Computed values

Compound; Space group; Theory; Result
Zr2Cu2Sn; Cmmm; DFT (r2SCAN); "field gradient Vzz (Zr) -3.97 ×10²¹ V/m²; field gradient's asymmetry (Zr) 0.75; quadrupole coupling size (Zr) 16.9 MHz; highest NQR line (Zr) 4.66 MHz; field gradient Vzz (Cu) -4.15 ×10²¹ V/m²; field gradient's asymmetry (Cu) 0.89"
RhIrIn2; Pmmm; DFT (r2SCAN); "field gradient Vzz (Rh) 2.62 ×10²¹ V/m²; field gradient Vzz (In) -2.76 ×10²¹ V/m²; field gradient's asymmetry (In) 0.07; quadrupole coupling size (In) 51.4 MHz; highest NQR line (In) 8.57 MHz"
KNb2Cl11; P-1; r2SCAN+rVV10; "field gradient Vzz (K) -0.54 ×10²¹ V/m²; field gradient's asymmetry (K) 0.58; quadrupole coupling size (K) 0.789 MHz; highest NQR line (K) 0.416 MHz"
monoclinic Rb3LaF6; C2/m; DFT (r2SCAN); "field gradient Vzz (La) -4.88 ×10²¹ V/m²; field gradient's asymmetry (La) 0.68; quadrupole coupling size (La) 24.3 MHz; highest NQR line (La) 4.95 MHz"
C11H8FeN4O7; P-1; r2SCAN+rVV10; "field gradient Vzz (Fe) 13.8 ×10²¹ V/m²; field gradient's asymmetry (Fe) 0.06"
monoclinic Y4RuGa; C2/c; DFT (r2SCAN); "field gradient Vzz (Ru) -13.5 ×10²¹ V/m²; field gradient's asymmetry (Ru) 0.66; quadrupole coupling size (Ru) 150 MHz; highest NQR line (Ru) 42.0 MHz; field gradient Vzz (Ga) 6.72 ×10²¹ V/m²; field gradient's asymmetry (Ga) 0.10"
GeAs2Te4; Pnma; r2SCAN+rVV10; "field gradient Vzz (Ge) -4.61 ×10²¹ V/m²; field gradient's asymmetry (Ge) 0.14; quadrupole coupling size (Ge) 21.8 MHz; highest NQR line (Ge) 3.64 MHz"
rhombohedral YZnAsS; R-3m; DFT (r2SCAN); "field gradient Vzz (As) -5.02 ×10²¹ V/m²; field gradient's asymmetry (As) 0.00; quadrupole coupling size (As) 37.8 MHz; highest NQR line (As) 18.9 MHz; field gradient Vzz (S) -0.127 ×10²¹ V/m²; field gradient's asymmetry (S) 0.00"
Rb2Na2CeO4; C2/m; DFT (r2SCAN); "field gradient Vzz (Rb) -8.97 ×10²¹ V/m²; field gradient's asymmetry (Rb) 0.97; quadrupole coupling size (Rb) 29.0 MHz; highest NQR line (Rb) 16.6 MHz; field gradient Vzz (Na) 1.68 ×10²¹ V/m²; field gradient's asymmetry (Na) 0.84"
monoclinic Y8MgC4; C2/m; DFT (r2SCAN); "field gradient Vzz (Mg) 0.91 ×10²¹ V/m²; field gradient's asymmetry (Mg) 0.38; quadrupole coupling size (Mg) 4.36 MHz; highest NQR line (Mg) 1.28 MHz"
monoclinic La5BiTe5; C2/m; r2SCAN+rVV10; "field gradient Vzz (Bi) 3.10 ×10²¹ V/m²; field gradient's asymmetry (Bi) 0.58; quadrupole coupling size (Bi) 31.7 MHz; highest NQR line (Bi) 5.13 MHz"
hexagonal Y3PtZn3Ge2; P-62m; DFT (r2SCAN); "field gradient Vzz (Ge) -9.00 ×10²¹ V/m²; field gradient's asymmetry (Ge) 0.00; quadrupole coupling size (Ge) 42.7 MHz; highest NQR line (Ge) 7.11 MHz"
tetragonal LaNiPdGa2; P4/nmm; DFT (r2SCAN); "field gradient Vzz (La) 2.76 ×10²¹ V/m²; field gradient's asymmetry (La) 0.00; quadrupole coupling size (La) 13.8 MHz; highest NQR line (La) 2.95 MHz; field gradient Vzz (Ni) -1.52 ×10²¹ V/m²; field gradient's asymmetry (Ni) 0.00"
C2H24Co2N22O8; P-1; r2SCAN+rVV10; "field gradient Vzz (Co) -1.56 ×10²¹ V/m²; field gradient's asymmetry (Co) 0.39; quadrupole coupling size (Co) 15.8 MHz; highest NQR line (Co) 3.34 MHz; field gradient Vzz (C) -0.60 ×10²¹ V/m²; field gradient's asymmetry (C) 0.96"
monoclinic C4H7NO4; P2_1; r2SCAN+rVV10; "field gradient Vzz (N) 2.75 ×10²¹ V/m²; field gradient's asymmetry (N) 0.16; quadrupole coupling size (N) 1.36 MHz; highest NQR line (N) 1.07 MHz"
weberite-type Ho3TaO7; -; DFT (r2SCAN); "field gradient Vzz (Ta) 30.2 ×10²¹ V/m²; field gradient's asymmetry (Ta) 0.02; quadrupole coupling size (Ta) 2316 MHz; highest NQR line (Ta) 496 MHz"
orthorhombic Sr4Pd5ZnP6; Immm; DFT (r2SCAN); "field gradient Vzz (Zn) 3.69 ×10²¹ V/m²; field gradient's asymmetry (Zn) 0.01; quadrupole coupling size (Zn) 10.9 MHz; highest NQR line (Zn) 3.26 MHz"
orthorhombic USI3; Imma; r2SCAN+rVV10; "field gradient Vzz (S) 1.77 ×10²¹ V/m²; field gradient's asymmetry (S) 0.46; quadrupole coupling size (S) 2.97 MHz; highest NQR line (S) 1.54 MHz"
monoclinic Sr2Co2As2N; C2/m; DFT (r2SCAN); "field gradient Vzz (Sr) -1.90 ×10²¹ V/m²; field gradient's asymmetry (Sr) 0.07; quadrupole coupling size (Sr) 14.0 MHz; highest NQR line (Sr) 2.34 MHz; field gradient Vzz (Co) 5.09 ×10²¹ V/m²; field gradient's asymmetry (Co) 0.83"
trigonal BaIrTeO6; P312; DFT (r2SCAN); "field gradient Vzz (Ba) -14.3 ×10²¹ V/m²; field gradient's asymmetry (Ba) 0.06; quadrupole coupling size (Ba) 81.4 MHz; highest NQR line (Ba) 40.7 MHz; field gradient Vzz (Te) 8.04 ×10²¹ V/m²; field gradient's asymmetry (Te) 0.29"
HfNiZn2; Cmcm; DFT (r2SCAN); "field gradient Vzz (Hf) 19.8 ×10²¹ V/m²; field gradient's asymmetry (Hf) 0.67; quadrupole coupling size (Hf) 1616 MHz; highest NQR line (Hf) 330 MHz; field gradient Vzz (Ni) 4.16 ×10²¹ V/m²; field gradient's asymmetry (Ni) 0.95"
monoclinic C4H12N6NiS2; P2_1/c; r2SCAN+rVV10; "field gradient Vzz (Ni) -16.8 ×10²¹ V/m²; field gradient's asymmetry (Ni) 0.39; quadrupole coupling size (Ni) 65.9 MHz; highest NQR line (Ni) 33.8 MHz; field gradient Vzz (S) 19.2 ×10²¹ V/m²; field gradient's asymmetry (S) 0.34"
NH4Sn(C2O4)F; P21/c; r2SCAN+rVV10; "field gradient Vzz (N) -0.32 ×10²¹ V/m²; field gradient's asymmetry (N) 0.53; quadrupole coupling size (N) 0.157 MHz; highest NQR line (N) 0.138 MHz; field gradient Vzz (Sn) -23.3 ×10²¹ V/m²; field gradient's asymmetry (Sn) 0.29"
orthorhombic SrNi2In3; Cmcm; DFT (r2SCAN); "field gradient Vzz (Sr) -3.54 ×10²¹ V/m²; field gradient's asymmetry (Sr) 0.22; quadrupole coupling size (Sr) 26.1 MHz; highest NQR line (Sr) 4.33 MHz; field gradient Vzz (Ni) 1.49 ×10²¹ V/m²; field gradient's asymmetry (Ni) 0.05"